Simulation summary

Q: What does GGA-PBE give for Fe₅Ta₄Si₃ (space group Amm2)?
A: The net moment is 2.28 μB per formula unit.

Q: What does HSE give for TiScS (space group P4/nmm) (remark: other calculations of this phase find no net moment)?
A: The net moment is 0.81 μB per formula unit.

Task: estimate the r²SCAN result for Ba7SrAl16O32 (space group P1).
Answer: net moment 0.00 μB per formula unit

Q: What does r²SCAN give for AgPt₆KB₂ (space group P6/mmm)?
A: The net moment is 0.00 μB per formula unit.

Q: What does r²SCAN+rVV10 give for VMoTe₄ (space group P3̄m1) (remark: another spin order may be lower)?
A: The net moment is 1.00 μB per formula unit.

Task: estimate the r²SCAN result for V4Al (space group R-3m).
Answer: net moment 0.00 μB per formula unit

Q: What does r²SCAN give for InVO4 (space group I41/amd)?
A: The net moment is 0.00 μB per formula unit.

Q: What does r²SCAN give for alpha″-Fe₈N?
A: The net moment is 20.52 μB per formula unit.

Task: estimate the r²SCAN result for ZnAl3O5 (space group C2/c).
Answer: net moment 0.00 μB per formula unit

Q: What does PBE+U give for Fe₃MnSb₈O₁₆ (space group C222) (remark: another spin order may be lower)?
A: The net moment is 1.01 μB per formula unit.

Task: estimate the rVV10 result for TiFeCoSi (space group I-4m2) (remark: another spin order may be lower).
Answer: net moment 1.00 μB per formula unit

Q: What does r²SCAN+rVV10 give for W11MoO36 (space group P1)?
A: The net moment is 0.00 μB per formula unit.

Q: What does GGA-PBE give for Co₃ZrSi₄ (space group Pmm2)?
A: The net moment is 0.28 μB per formula unit.

Task: estimate the HSE result for CoAg7 (space group Fmmm).
Answer: net moment 0.00 μB per formula unit

Q: What does LDA give for SnZn₂Ni₄Fe (space group P4/mmm) (remark: not the ground state)?
A: The net moment is 3.30 μB per formula unit.

Q: What does r²SCAN give for CaBe2N2 (space group P-3m1)?
A: The net moment is 0.00 μB per formula unit.

Q: What does BEEF-vdW give for Heusler SnMnRh₂ (remark: in its own antiferromagnetic order)?
A: The net moment is 0.00 μB per formula unit.

Q: What does r²SCAN give for ZnRuLaSr₂BaO₈ (space group Amm2) (remark: another spin order may be lower)?
A: The net moment is 3.00 μB per formula unit.

Task: estimate the HSEsol result for Ba₃GeO (space group P6₃/m).
Answer: net moment 0.00 μB per formula unit

Task: estimate the r²SCAN result for Co₇Y₃B₂ (space group P6₃/mmc).
Answer: net moment 0.00 μB per formula unit

Q: What does r²SCAN give for HgNpO4 (space group Cmmm)?
A: The net moment is 0.00 μB per formula unit.

Task: estimate the rev-vdW-DF2 result for ReMoSe₄ (space group P6̄m2).
Answer: net moment 0.34 μB per formula unit

Task: estimate the r²SCAN+U result for V₂ScSr₂O₉ (space group Pm).
Answer: net moment 0.00 μB per formula unit

Task: estimate the r²SCAN result for CrV₆Si (space group Pm3̄).
Answer: net moment 0.18 μB per formula unit

Task: estimate the r²SCAN result for π-phase Al₉FeMg₃Si₅.
Answer: net moment 0.00 μB per formula unit

Task: estimate the r²SCAN+rVV10 result for HgBa₂O₂I₂ (space group C2/m).
Answer: net moment 0.00 μB per formula unit

Task: estimate the BEEF-vdW result for Ni₅Ge (space group C2/m).
Answer: net moment 0.91 μB per formula unit

Task: estimate the LDA+U result for CoPdNiCs₂S₄ (space group C2/m) (remark: another spin order may be lower).
Answer: net moment 2.15 μB per formula unit

Task: estimate the r²SCAN result for LaAsTe3 (space group Pna21).
Answer: net moment 0.00 μB per formula unit

Task: estimate the optB86b-vdW result for germanium monotelluride (space group Imm2).
Answer: net moment 0.00 μB per formula unit

Task: estimate the r²SCAN result for Ti₅Se₄ (space group I4/m).
Answer: net moment 0.00 μB per formula unit

Q: What does HSE give for InMg₁₄LiSeS₁₅ (space group Amm2)?
A: The net moment is 0.00 μB per formula unit.